First-principles data

Crystal & Space group & System & Method & Remark & Result \\
\hline
tetragonal Mg$_2$Au$_3$Zn & P4/mmm & - & r²SCAN & - & density of states at the Fermi level with spin-orbit coupling 0.25 per eV per atom \\
C12H12BBrCdN8 & P4/n & - & r2SCAN+rVV10 & - & C11 66.0 GPa; C12 13.9 GPa; C13 19.4 GPa; C33 20.0 GPa; C44 11.5 GPa; C66 7.9 GPa \\
hexagonal YNbN$_2$ & P6$_3$/mmc & - & r2SCAN shifted to the HSE06 gap & - & calculated blueshift of the absorption onset from the bandgap 0.43 eV; lowest photon energy with direct absorption coefficient α$_{dir}$ ≥ 10 μm⁻¹ 1.70 eV; 589 nm absorption coefficient due to k-conserving transitions 47 per μm; theoretical maximum power conversion efficiency of a 0.5 μm thick solar cell from direct absorption 5.5 % \\
monoclinic cesium bisulfate & - & - & r²SCAN & - & C44 10.3 GPa; C55 7.4 GPa; C66 6.8 GPa; C15 0.8 GPa; C25 -1.6 GPa; C35 -3.9 GPa \\
monoclinic GaPO$_2$S$_2$ & C2 & - & r²SCAN & - & C11 49.8 GPa; C12 33.9 GPa; C13 7.7 GPa; C22 66.1 GPa; C23 20.6 GPa; C33 59.6 GPa \\
tetragonal In$_4$AlP$_5$ & I$\bar{4}$m2 & - & LDA & without LO-TO splitting & highest phonon wavenumber at q = 0 (without LO–TO splitting) 414 cm^-1 \\
K3EuP2S8 & P21 & - & r2SCAN+rVV10 & - & magnetic moment 0.43 μB per atom \\
triclinic Cu$_2$ZnSnSeS$_3$ & P1 & Sn-site Mn, growth conditions giving the lowest defect formation energy & r2SCAN with HSE06 band edges & further charges may be stable & formation energy E$_f$ of the defect with charge -2 for a Fermi level at the top of the valence band 2.39 eV; formation energy E$_f$ of the defect with charge -3 for a Fermi level at the top of the valence band 4.47 eV \\